Computed values

formula	symmetry	functional	result
Pd₅Ni₂La₄	No. 10	DFT (r2SCAN)	ħω_p (intraband, unscreened) 2.77 eV; smallest principal Drude plasma energy ħω_p 2.66 eV; lowest plasmon excitation energy 10.54 eV; αs (opaque sample) 48 %; visible transmittance T_vis at a film thickness of 10 nm 28 %; hyperbolic bandwidth 0.00 eV
Ga₄Co	No. 166	DFT (r2SCAN)	ħω_p (intraband, unscreened) 6.07 eV; smallest principal Drude plasma energy ħω_p 3.48 eV; lowest plasmon excitation energy 14.55 eV; Q_LSP (−ε′/ε″) at 633 nm 0.03; αs (opaque sample) 34 %; visible transmittance T_vis at a film thickness of 10 nm 12 %